Simulation summary

With AMSET (on r2SCAN's bands), we obtain for KSbP$_2$Se$_6$ in P2$_1$ (wavelength: 355, thickness: 2000, diameter: 80, bias: 5, gap: HSE06, bands: semilocal) a μ$_e$ in the photodiode of 2.0 cm² V⁻¹ s⁻¹ and a hole mobility in the photodiode of 2.3 cm² V⁻¹ s⁻¹.

With AMSET (on r2SCAN's bands), we obtain for NaGe$_2$N$_3$ in Cmc2$_1$ (wavelength: 355, thickness: 2000, diameter: 50, bias: 3, gap: HSE06, bands: semilocal) a μ$_e$ in the photodiode of 366.1 cm² V⁻¹ s⁻¹ and a hole mobility in the photodiode of 15.4 cm² V⁻¹ s⁻¹.